First-principles data

Compound  Space group  Case  Functional  Remark  Result
amorphous Ga83Zn9Sn8 oxide  -  -  r²SCAN  a learned potential made the glass  dielectric constant κ (static) 10.997
Cd-Y-Sn compound CdYSn₂  P4/mmm  -  DFT-LDA  -  lowest q = 0 optical phonon frequency ν_opt (minus sign if imaginary) 84.65 cm^-1
Sb₂ScAlO₆  R3m  -  DFT-LDA  -  cell volume per atom 12 A^3/atom
YGeNO₂  Imma  -  MACE-MPA-0 (machine-learned potential)  -  formation energy -1.9 eV per atom
Sb₄S₃Te₃  P2/m  2D sheet, thickness of 2 layers  rVV10  -  cleavage energy Ecl 0.4 J m⁻²
Zr(0001) [P6₃/mmc]/V₂MoO₈(010) [Cmm2] interface  -  -  r²SCAN+rVV10 with HSE06 band edges  this method failed a lab check: a barrier's change between two metals on one substrate  n-SBH -0.18 eV; p-SBH 2.13 eV
LaH₂I  R3̄m  2D sheet, thickness of 2 layers  HSEsol  -  conduction band minimum below the vacuum level 3.5 eV
hcp Sm  -  -  r²SCAN  -  first-neighbor distance r(Sm–Sm) 3.63 Å
iron aluminum boride (Fe₇AlB₆)  Amm2  -  r²SCAN  -  formation energy -0.2 eV per atom
silver manganese iodide (AgMn₅I₁₂)  C2/m  -  r²SCAN+U+rVV10  -  theoretical bandgap energy 0.0 eV
zinc manganese oxide (Zn₃Mn₉O₁₆)  P4̄m2  -  r²SCAN, with HSE06's ε∞  -  frequency of the highest optical mode at the Γ point (LO–TO splitting included) 729 cm^-1; static birefringence 0.0598
BeO(112̄0) [P6₃mc]/SiC(110) [F4̄3m] interface  -  -  r²SCAN+rVV10  -  work per unit area to separate the interface into two free surfaces 1.39 J m⁻²; minimum atom–atom distance between film and substrate 1.70 Å; interfacial dipole -1.41 eV
NH4LiBeF4  Pna21  electrons  HSE06 + spin-orbit coupling  -  Seebeck coefficient α for a doping density of 1e+18/cm³ at 900 K -582 uV/K; Seebeck coefficient α for a doping density of 1e+19/cm³ at 900 K -384 uV/K; Seebeck coefficient α for a doping density of 1e+20/cm³ at 900 K -196 uV/K
calcium nickel titanium oxide (Ca₂NiTiO₆)  R3̄  -  r²SCAN+U  -  √⟨u_c²⟩ of Ca at 298 K 0.101 Å; u_rms,⊥c(Ca, 298 K) 0.082 Å; √⟨u_c²⟩ of Ni at 298 K 0.049 Å; u_rms,⊥c(Ni, 298 K) 0.048 Å; √⟨u_c²⟩ of Ti at 298 K 0.061 Å; u_rms,⊥c(Ti, 298 K) 0.061 Å
RhSbTe₂S  Pnma  -  HSE  -  theoretical minimum direct band gap 0.66 eV; theoretical Eg (with SOC) 0.20 eV
Cr-Ni-Pd compound Cr₃Ni₃Pd  P4/mmm  -  r²SCAN  the magnetic order is undecided  maximum local magnetic moment 2.84 Bohr magnetons; saturation magnetization 0.13 T; magnitude of the spin polarization at the Fermi level 23 %; energy of the lowest non-ferromagnetic order relative to the ferromagnetic state -290 meV per magnetic atom
AcAlWO6  P-31c  -  r²SCAN  -  mean Bader effective charge QB of Al 2.59 e; mean Bader effective charge QB of Ac 2.44 e; mean Bader effective charge QB of W 3.16 e; mean Bader effective charge QB of O -1.36 e
RbLiMg3O4  Cm  on the lattice of RbLiCd3O4  r²SCAN  -  lowest q = 0 optical phonon frequency ν_opt (minus sign if imaginary) 62.78 cm^-1
Zr2MnIr3  R-3m  -  r²SCAN  -  principal component of the electric field gradient at the zirconium site 1.38 ×10²¹ V/m²; electric field gradient asymmetry η at the zirconium nucleus 0.45; Zr quadrupolar coupling constant CQ (absolute value) 5.89 MHz; maximum zirconium nuclear quadrupole resonance (NQR) frequency 1.70 MHz; principal component of the electric field gradient at the manganese site -4.26 ×10²¹ V/m²; electric field gradient asymmetry η at the manganese nucleus 0.13
Zr5TaGe4  P4/m  -  r²SCAN  -  mean Bader effective charge QB of Zr 1.21 e; mean Bader effective charge QB of Ta 0.18 e; mean Bader effective charge QB of Ge -1.56 e
AgAlGeSe4  I-4  -  r²SCAN + spin-orbit coupling  -  undoped Seebeck coefficient at 900 K -547 uV/K
orthorhombic perovskite AlScO₃  -  -  AM05  -  theoretical bandgap energy 4.7 eV
Mg-Zr compound MgZr₃  I4/mmm  (001) in-plane biaxial strain of +1.5%, no out-of-plane cell relaxation  GGA-PBEsol  -  energy difference ΔE with respect to the unstrained lattice 5.919 meV per atom; average in-plane stress (σxx + σyy)/2 (tensile > 0) 2.817 GPa
BaMgH4  Cmcm  -  r²SCAN  -  formation energy -0.5 eV per atom